Computed values

With HSE12s, we obtain for VTi₂SiC₄ (space group P3m1) (uniaxial strain ε = -0.5% along [112̄0]) an average volume per atom of 11.7 Å3/atom.

With HSE06 + spin-orbit coupling, we obtain for free carriers (electrons) in LaNb₃O₉ (space group P2₁/m) a maximum S²σ/τ at 300 K of 13 ×10¹⁰ W/(m K² s), a maximum S²σ/τ at 600 K of 33 ×10¹⁰ W/(m K² s) and a maximum S²σ/τ at 900 K of 49 ×10¹⁰ W/(m K² s).

Calculations on ScHf₅Fe₆ (space group Immm) with r2SCAN meta-GGA yield a plasma energy of 3.97 eV, a Fermi-surface rms average of v_F of 6.96 ×10⁵ m/s, a ρλ of 21.9 ×10⁻¹⁶ Ω m², a smallest intraband plasma frequency of 3.78 eV, a maximum plasma frequency of 4.07 eV and a product of bulk resistivity and mean free path (ρ_0λ) along the optimal axis of 20.6 ×10⁻¹⁶ Ω m².

With a model fitted to full electron-phonon transport (PBEsol, on bands fitted to HSE06's, with spin-orbit coupling), we obtain for zincblende BeS (space group F4̄3m) a peak directionally averaged thermoelectric power factor for holes, predicted by a model fit to full matrix elements of 36 μW/(cm K²).

With HSE06 hybrid DFT, we obtain for 2H-AgCoO₂ (space group P6₃/mmc) an ε_∞ of 7.15, a refractive index of 2.67, an optical anisotropy Δn of 0.205, a below-bandgap Fresnel reflectance of 0.207 and a clamped-ion polarisability of 7.00 Å³ per formula unit.

Calculations on C₁₅H₁₈N₄ (space group P1̄) with r2SCAN+rVV10 yield a ΔH_f of -0.04 eV atom⁻¹.

Calculations on CuV₂S₄ (space group F4̄3m) (double counting: fixed, bands: r2scan, kelvin: 600) with r2SCAN+DMFT at 600 K with a fixed double counting, paramagnetic yield an energy gap from paramagnetic DMFT of 0.0 eV, a maximum persistent local moment μ_loc (one Cartesian component, paramagnetic DMFT) of 1.04 μB and a maximum root-mean-square z component of the instantaneous local moment in DMFT of 2.03 μB. As measured, CuV2S4 (spinel, Fd-3m) has a band gap of 0 eV (a metal, no gap).

With r2SCAN meta-GGA, we obtain for Ti₃V (space group Cmcm) a main component V_zz of the EFG tensor at V of 0.35 ×10²¹ V/m², a V-site field-gradient asymmetry parameter of 0.58, an absolute value of the nuclear quadrupole coupling constant of vanadium of 0.434 MHz and a highest zero-field quadrupole resonance frequency of the V nuclei of 0.090 MHz.

With r2SCAN meta-GGA, we obtain for AgMg₂F₅ (space group Cmcm) a bulk modulus divided by modulus of rigidity of 2.53, a longitudinal wave velocity of 5.26 km s⁻¹, a transverse wave speed c_T of 2.68 km s⁻¹, a mean sound speed of 3.00 km s⁻¹, a Debye temperature T_D of 386 K and a κ_min of 1.1 W m⁻¹ K⁻¹.

Calculations on RhPt (space group P4/mmm) with rSCAN yield a near-Fermi-level density of states (DOS, window half-width ≈ 0.2 eV) of 1.726 states/eV per atom.

With r2SCAN+U shifted to the HSE06 gap, we obtain for NdNiB₅O₁₀ (space group P2₁/c) (remark: 4f levels left out) a threshold energy for direct absorption of 1 per micrometer of 5.34 eV, a calculated absorption edge offset above E_g of 0.15 eV, a threshold energy for direct absorption of 10 per micrometer of 8.32 eV, an α_dir(589 nm) of 0.00 per μm and a limiting efficiency of a 0.5-micrometre-thick solar cell based on the direct absorption spectrum of 0.0 %.

With SevenNet-l3i5 (machine-learned potential), we obtain for La₂AsTe (space group R3̄m) a lowest zone-center optical phonon frequency (negative if imaginary) of 79.33 cm^-1.

Calculations on SrGa₂S₄ (space group I422) with HSE06 hybrid DFT yield a highest zone-center phonon frequency of the computed cell of 403.6 cm^-1.

Calculations on cesium at the strontium position in Sr₂HfO₄ (space group P4₂/ncm) with the study of a defect (r2SCAN, along one configuration coordinate) yield a FWHM of the defect emission band at 300 K of 0.71 eV and a Huang-Rhys factor of the defect of 28.1.

Calculations on TlNO₂ (space group P3₁21) with DFT (PBEsol) yield a C33 of 42.45 GPa, a C44 of 8.81 GPa, an isotropic Poisson ratio (VRH) of 0.330, a polycrystalline longitudinal sound velocity of 2.478 km s⁻¹, a v_t (polycrystal) of 1.248 km s⁻¹ and a Debye characteristic temperature from elastic data of 165.7 K.

With r2SCAN meta-GGA, we obtain for Ag3Sc3SnSe8 (space group R-3m) a main component V_zz of the EFG tensor at Ag of 1.28 ×10²¹ V/m², an Ag-site field-gradient asymmetry parameter of 0.39, a main component V_zz of the EFG tensor at Sc of -0.62 ×10²¹ V/m², a Sc-site field-gradient asymmetry parameter of 0.48, an absolute value of the nuclear quadrupole coupling constant of scandium of 3.31 MHz and a highest zero-field quadrupole resonance frequency of the Sc nuclei of 0.692 MHz.